r2SCAN meta-GGA gives Co4NbTi in F-43m (remark: doubtful) a total magnetization per formula unit of 5.37 Bohr magnetons.